At the r²SCAN+rVV10 level, In2(C2O4)3·6H2O [P21/c] shows a volume of the conventional unit cell (76 atoms) of 717.4 Å³.
According to SevenNet-0 (machine-learned potential), Mg2Hg2Te3Se [Cm] has a volume of the conventional unit cell of 538.9 Å³ and a number of formula units Z of 2.
According to r2SCAN, BaIn2H2 [P-3m1] has a volume of the conventional unit cell (Z = 1) of 106.8 Å³ and a volume per atom of 21.36 Å³.
At the r²SCAN+SOC level, YZr3Al8 [R3m] shows a volume of the conventional unit cell (hexagonal axes, Z = 3) of 655.3 Å³.
According to rVV10, CaPdGaGe [R3m] has a volume of the conventional unit cell (hexagonal axes, Z = 3) of 260.3 Å³ and a volume per atom of 21.70 Å³.
At the r²SCAN+rVV10 level, CaV2O6 [C2/m] shows a volume of the conventional unit cell of 217.1 Å³, a number of formula units Z of 2 and a volume per atom of 12.06 Å³.
According to r2SCAN, titanite-type CaSi2O5 [C2/c] has a volume of the conventional unit cell (32 atoms) of 321.3 Å³.
According to LDA, MnCrGe2 [Fm-3m] has a volume of the conventional unit cell of 195.7 Å³ and a number of atoms in the cell of 16.
At the mBEEF level, Ba2HfTiRh2Sb4 [C222] shows a volume of the conventional unit cell of 527.1 Å³ and a number of formula units Z of 2.
According to Stillinger-Weber (force field), ordered Cd0.75Zn0.25S0.5Se0.5 [P3m1] has a volume of the conventional unit cell of 199.7 Å³, a number of atoms in the cell of 8 and a volume per atom of 24.96 Å³.
According to rVV10, CO2 [Pnma] (remark: doubtful: two programs disagree under rVV10) has a volume of the conventional unit cell (Z = 4) of 164.7 Å³.
At the r²SCAN+rVV10 level, Ag3SbF8 [C222] shows a volume of the conventional unit cell (24 atoms) of 396.7 Å³.
At the r²SCAN+rVV10 level, Ca2Be(SO4)F4 [Amm2] shows a volume of the conventional unit cell (Z = 2) of 291.1 Å³.
At the mBEEF level, K3H2F [P-3m1] shows a volume of the conventional unit cell of 132.3 Å³, a number of formula units Z of 1 and a volume per atom of 22.06 Å³.
At the PET-MAD-S 1.6 (machine-learned potential) level, Ti3AlC2 [P63/mmc] shows a volume of the conventional unit cell of 153.1 Å³ and a number of atoms in the cell of 12.
According to PBEsol, Hf2NbN3 [P-3m1] has a volume of the conventional unit cell (Z = 1) of 66.48 Å³ and a volume per atom of 11.08 Å³.
At the PBEsol level, Cu2ZnSiS2Se2 [Fmm2] shows a volume of the conventional unit cell (Z = 4) of 610.2 Å³.
According to r2SCAN, Hg3PCl3 [P-3m1] has a volume of the conventional unit cell of 374.9 Å³, a number of formula units Z of 2 and a volume per atom of 26.78 Å³.
According to PBEsol, cubic SrTiO3 has a volume of the conventional unit cell of 58.91 Å³ and a number of atoms in the cell of 5.
According to PBEsol, pyrite-type MgSe2 has a volume of the conventional unit cell (12 atoms) of 265.0 Å³.
According to MACE-MPA-0 (machine-learned potential), BiSbO3 [Pna21] has a volume of the conventional unit cell of 393.8 Å³, a number of formula units Z of 4 and a volume per atom of 19.69 Å³.
At the MS-B86bl level, LaNbO4 [I41/a] shows a volume of the conventional unit cell (24 atoms) of 345.4 Å³.
According to r2SCAN, PtZn2Ga [P63/mmc] has a volume of the conventional unit cell of 124.9 Å³ and a number of atoms in the cell of 8.
According to optB88-vdW, AlAsSiSe [P3m1] has a volume of the conventional unit cell of 98.03 Å³ and a number of formula units Z of 1.